Compound, Space group, Method, Remark, Result
CSi3, P3m1, PET-OMat-S (machine-learned potential), -, cell volume (Z = 1) 59.02 Å³; volume per atom 14.75 Å³
Ti4TaFe5 intermetallic, "P4/mmm, #123", PBEsol, -, cell volume 127.0 Å³; number of atoms in the cell 10; volume per atom 12.70 Å³
CaPtZn11 intermetallic, "C2/m, #12", r2SCAN, -, cell volume 402.5 Å³; number of atoms in the cell 26
RbK2BAs2, "C2/c, #15", r2SCAN+rVV10, -, cell volume 757.4 Å³; number of formula units Z 4
Ti2CAs, "R3m, #160", HSE06, -, cell volume (hexagonal axes) 156.2 Å³; number of atoms in the cell 12; volume per atom 13.02 Å³
RbKAlF5 (rubidium potassium aluminum fluoride), "Pmmm, #47", r2SCAN+D3(BJ)-ATM, -, cell volume 134.1 Å³; number of formula units Z 1
B2 ZrRu, "Pm-3m, #221", SevenNet-0 (machine-learned potential), -, cell volume 35.37 Å³; number of atoms in the cell 2
TaNbO5 (tantalum niobium oxide), "P21/m, #11", PBE, -, cell volume (14 atoms) 197.4 Å³
Fe2PI, "P-6m2, #187", PW91, doubtful, cell volume 73.31 Å³; number of formula units Z 1
CsRbAu2Te2Se4, "C2, #5", r2SCAN, -, cell volume 685.5 Å³; number of formula units Z 2
Ti4NiAl intermetallic, "I422, #97", PBEsol, -, cell volume (12 atoms) 186.0 Å³; volume per atom 15.50 Å³
Ti8AlSb2 (titanium aluminum antimonide), "C2/m, #12", r2SCAN, -, cell volume 397.8 Å³; number of formula units Z 2; volume per atom 18.08 Å³
NiAsO3, P1, r2SCAN+U, -, cell volume 120.2 Å³; number of formula units Z 2; volume per atom 12.02 Å³
rocksalt HgTe, "Fm-3m, #225", PET-OMat-S (machine-learned potential), -, cell volume (8 atoms) 232.5 Å³; volume per atom 29.07 Å³
TlCaBiCl6, P-31c, r2SCAN+rVV10, -, cell volume 573.8 Å³; number of atoms in the cell 18
Ba3ZnSe4, R-3c, SG4, -, cell volume (hexagonal axes) 1498 Å³; number of atoms in the cell 48
UIrGe (uranium iridium germanide), "Pnma, #62", r2SCAN+rVV10, -, cell volume 225.5 Å³; number of atoms in the cell 12; volume per atom 18.79 Å³
Ru2Ge, Pnma, r2SCAN+rVV10, -, cell volume (12 atoms) 163.6 Å³
ordered Ga0.5Al0.5P, "P3m1, #156", GFN1-xTB (tight binding), -, cell volume 87.72 Å³; number of atoms in the cell 4
monoclinic LaNbO4, -, PBEsol, doubtful: the cell's symmetry or starting geometry may have kept it from a lower structure, cell volume (Z = 4) 331.6 Å³
CuCdGaO3, P3m1, PBEsol, -, cell volume (Z = 1) 66.21 Å³
CaLa, P4/mmm, PBE, -, cell volume (Z = 1) 78.69 Å³
Y2Ir intermetallic, "Pnma, #62", r2SCAN, -, cell volume (Z = 4) 293.8 Å³
CaLaAsS, "R3m, #160", LDA, -, cell volume (hexagonal axes) 301.5 Å³; number of atoms in the cell 12; volume per atom 25.13 Å³
Pd4Ag intermetallic, "Immm, #71", r2SCAN, -, cell volume 153.5 Å³; number of atoms in the cell 10
Sr7YbIr2O12 (strontium ytterbium iridium oxide), "R32, #155", r2SCAN, -, "cell volume (hexagonal axes, 66 atoms) 956.3 Å³; volume per atom 14.49 Å³"
RhSiS, P21/c, r2SCAN, -, cell volume 187.0 Å³; number of formula units Z 4; volume per atom 15.58 Å³
TiTa5W6 intermetallic, "Immm, #71", MACE-MPA-0 (machine-learned potential), -, cell volume 407.0 Å³; number of formula units Z 2
Zr5Sn3, P63/mcm, rVV10, -, cell volume (16 atoms) 371.8 Å³; volume per atom 23.24 Å³
Li5Au5Zn6In4 intermetallic, "I-4, #82", r2SCAN, -, cell volume 650.8 Å³; number of atoms in the cell 40
Cs2RbI3 (cesium rubidium iodide), "P63/mcm, #193", HSEsol, -, cell volume 642.1 Å³; number of formula units Z 2; volume per atom 53.51 Å³
RaThSb2 (radium thorium antimonide), "R-3m, #166", r2SCAN+rVV10, -, "cell volume (hexagonal axes, 12 atoms) 468.2 Å³; volume per atom 39.02 Å³"